DFT results

| Crystal | Symmetry | System | Theory | Result |
|---|---|---|---|---|
| CaCuPtSi2 | #119 | under biaxial strain of +2.4% in the (001) plane | HSEsol | density of states within about 0.2 eV of the Fermi level 0.330 states/eV per atom; energy relative to the unstrained cell 9.953 meV/atom; mean in-plane stress, positive in tension 3.989 GPa |
| Zr2PdNiCu2In2 | #115 | - | r²SCAN | density of states within about 0.2 eV of the Fermi level 0.397 states/eV per atom |
| SrScHfPt2 | I-4m2 | (100) surface, 9.1 Å film | GGA-PBEsol | density of states within about 0.2 eV of the Fermi level 1.106 states/eV per atom |
| (0001) La2Pd6B surface | #166 | t_film = 10.3 Å | r²SCAN | density of states within about 0.2 eV of the Fermi level 0.302 states/eV per atom |
| Mg2ZrNi4Ge | P4/mmm | - | SOGGA | density of states within about 0.2 eV of the Fermi level 0.603 states/eV per atom |
| AgZnSbO4 | #82 | same cell size and shape as AgZnAsO4 | GGA-PBEsol | density of states within about 0.2 eV of the Fermi level 0.252 states/eV per atom |
| Fr2CuCl5 | #123 | +1.5% equibiaxial strain in (001), other strain components zero | GGA-PBEsol | density of states within about 0.2 eV of the Fermi level 0.512 states/eV per atom; spin polarisation near the Fermi level 49.14 %; energy relative to the unstrained cell 0.698 meV/atom; mean in-plane stress, positive in tension 0.324 GPa |
| Hf3TiCN2 | #107 | - | r2SCAN+rVV10 | density of states within about 0.2 eV of the Fermi level 0.475 states/eV per atom |
| PdAg5 | #65 | under biaxial strain of +1.6% in the (100) plane | r²SCAN | density of states within about 0.2 eV of the Fermi level 0.252 states/eV per atom; energy relative to the unstrained cell 2.480 meV/atom; mean in-plane stress, positive in tension 1.442 GPa |
| TiPt2In | #225 | - | r²SCAN | density of states within about 0.2 eV of the Fermi level 0.733 states/eV per atom; mean Fermi velocity 4.403 10⁵ m/s |
| LaO2 | I4/mmm | on the lattice of LaN2 | r2SCAN+D4 | density of states within about 0.2 eV of the Fermi level 0.248 states/eV per atom; mean Fermi velocity 8.126 10⁵ m/s |
| NbRh | - | (101)-oriented slab, roughly 11 Å in thickness, outermost Nb sites occupied by Zr | N12 | density of states within about 0.2 eV of the Fermi level 0.873 states/eV per atom |
| NbPd2 | #63 | - | BEEF-vdW | density of states within about 0.2 eV of the Fermi level 0.875 states/eV per atom |
| Ti4SnPN2 | #187 | - | GGA-PBEsol | density of states within about 0.2 eV of the Fermi level 0.522 states/eV per atom |
| CsCl-type cadmium oxide | - | pressurized to 6 GPa | r2SCAN-L | density of states within about 0.2 eV of the Fermi level 0.300 states/eV per atom; mean Fermi velocity 1.445 10⁵ m/s |
| Lu2O2Cl5 | #65 | same cell size and shape as U2O2Cl5 | GGA-PBEsol | density of states within about 0.2 eV of the Fermi level 1.795 states/eV per atom |